- L12 YPt3, ε_biax = +2% in the (001) plane, all other strains zero: DFT (r2SCAN) frequency of the lowest Γ-point optical mode (negative values denote imaginary frequencies) 101.1 1/cm
- fluorite-type AuGa2, pressurized to 10 GPa: PBE+D3 frequency of the lowest Γ-point optical mode (negative values denote imaginary frequencies) 167.2 1/cm
- CrB-type CaSi (space group Cmcm), (001)-plane biaxial strain: +1.6%: DFT (PBEsol) frequency of the lowest Γ-point optical mode (negative values denote imaginary frequencies) 140.3 1/cm, λ 0.276, electron mean free path at 300 K 8.132 nm
- trigonal BeZnS2 (space group P3m1): rSCAN frequency of the lowest Γ-point optical mode (negative values denote imaginary frequencies) 115.4 1/cm